Calculations on Sc2Pt4ZnSi3 (#115) with r²SCAN yield a field gradient Vzz (Sc) of 2.96 ×10²¹ V/m², a field gradient's asymmetry (Sc) of 0.24, a quadrupole coupling size (Sc) of 15.7 MHz, a highest NQR line (Sc) of 3.35 MHz, a field gradient Vzz (Zn) of -1.85 ×10²¹ V/m² and a field gradient's asymmetry (Zn) of 0.00. With r²SCAN+rVV10, we obtain for C8H22Br2Si3 (C2/c) a field gradient Vzz (Br) of 72.0 ×10²¹ V/m², a field gradient's asymmetry (Br) of 0.02, a quadrupole coupling size (Br) of 537 MHz and a highest NQR line (Br) of 269 MHz. Calculations on K2MgB4N4H20 (#88) with r²SCAN yield a field gradient Vzz (N) of -6.48 ×10²¹ V/m², a field gradient's asymmetry (N) of 0.46, a quadrupole coupling size (N) of 3.20 MHz and a highest NQR line (N) of 2.77 MHz. With r²SCAN+rVV10, we obtain for La2YAs3 (I4/mmm) a field gradient Vzz (La) of 1.78 ×10²¹ V/m², a field gradient's asymmetry (La) of 0.00, a quadrupole coupling size (La) of 8.86 MHz, a highest NQR line (La) of 1.90 MHz, a field gradient Vzz (Y) of -3.14 ×10²¹ V/m² and a field gradient's asymmetry (Y) of 0.00. Calculations on Ti2AgAl (#123) with r²SCAN yield a field gradient Vzz (Ti) of -1.06 ×10²¹ V/m², a field gradient's asymmetry (Ti) of 0.58, a quadrupole coupling size (Ti) of 6.35 MHz, a highest NQR line (Ti) of 1.31 MHz, a field gradient Vzz (Ag) of -9.95 ×10²¹ V/m² and a field gradient's asymmetry (Ag) of 0.00. With r²SCAN+rVV10, we obtain for C21H15BrO (#9) a field gradient Vzz (O) of -17.5 ×10²¹ V/m², a field gradient's asymmetry (O) of 0.17, a quadrupole coupling size (O) of 10.8 MHz, a highest NQR line (O) of 3.22 MHz, a field gradient Vzz (Br) of 72.6 ×10²¹ V/m² and a field gradient's asymmetry (Br) of 0.12. With r²SCAN, we obtain for ZrFeGa (#74) a field gradient Vzz (Ga) of 6.16 ×10²¹ V/m², a field gradient's asymmetry (Ga) of 0.29, a quadrupole coupling size (Ga) of 25.5 MHz and a highest NQR line (Ga) of 12.9 MHz. Calculations on CaLa4P5 (#71) with r²SCAN+rVV10 yield a field gradient Vzz (Ca) of -0.38 ×10²¹ V/m², a field gradient's asymmetry (Ca) of 0.86, a quadrupole coupling size (Ca) of 0.378 MHz and a highest NQR line (Ca) of 0.075 MHz. Calculations on La2Co2O7 (#82) with r²SCAN+U yield a field gradient Vzz (La) of -20.3 ×10²¹ V/m², a field gradient's asymmetry (La) of 0.35, a quadrupole coupling size (La) of 101 MHz, a highest NQR line (La) of 21.4 MHz, a field gradient Vzz (Co) of 8.61 ×10²¹ V/m² and a field gradient's asymmetry (Co) of 0.09. Calculations on KSb2O4H2Te2 (#148) with r²SCAN yield a field gradient Vzz (K) of 2.69 ×10²¹ V/m², a field gradient's asymmetry (K) of 0.73, a quadrupole coupling size (K) of 3.92 MHz and a highest NQR line (K) of 2.12 MHz. Calculations on In2SnSb3 (#9) with r²SCAN+rVV10 yield a field gradient Vzz (Sn) of -2.76 ×10²¹ V/m² and a field gradient's asymmetry (Sn) of 0.94. Calculations on Zn3Rh3O8 (#166) with r²SCAN yield a field gradient Vzz (Rh) of -3.92 ×10²¹ V/m² and a field gradient's asymmetry (Rh) of 1.